Simulation summary

According to r2SCAN+rVV10, amorphous Ge47Se31Te22 (remark: a learned potential made the glass) has a density ρ of 5.083 g cm⁻³, an elastic modulus (E) of 29.188 GPa, an average number of nearest neighbors per atom of 2.947, an average nearest-neighbor bond length of 2.584 angstrom and a formation energy E_f of -0.056 eV atom⁻¹.
According to r²SCAN, rhombohedral CuAl2Cr3S8 (R3m) has an average volume per atom of 17.5 A^3/atom.
In the lab, SrF2 (Fm-3m) shows an electronic permittivity of 2.08 (square of refractive index, labelled sodium D line). According to r²SCAN, cubic SrF2 (Fm-3m) has a temperature coefficient of the band gap at 300 K of -2.05 meV/K, a zero-point renormalization of the band gap of -738 meV, a ΔE_g at 300 K relative to the static-lattice gap of -1100 meV, a change in band gap from 0 to 300 K of -362 meV and a mean ε_∞ of 2.20.
According to r²SCAN, rhombohedral Pt3Ga2S2 (R-3m) has an ε_1 at 633 nm of -2.6 and an imaginary part of the dielectric function at 633 nm of 14.
At the HSE level, a (110)-oriented monoclinic Zr6N5 surface (C2/m) (d_slab = 13.9 Å) shows an E_vac − E_F of 3.30 eV.
According to r2SCAN with HSE06 band edges, the ZrO2–Bi3Ta interface (remark: a learned potential made the glass; doubtful) has a φ_Bp of 3.75 eV.
At the r2SCAN+rVV10 level, monoclinic PdSiSe3 (C2/m) shows an average partial charge on palladium by Bader partitioning of 0.19 e, an average partial charge on silicon by Bader partitioning of 2.15 e and an average partial charge on selenium by Bader partitioning of -0.78 e.
According to r²SCAN, Sc2TiN (Immm) has a DOS within ~0.2 eV of E_F of 0.723 states/eV per atom, an average electron speed at the Fermi level of 2.509 10⁵ m/s, a direction-averaged Drude plasma frequency of 2.930 eV and an orientation-averaged ρλ product of 18.04 10⁻¹⁶ Ω m².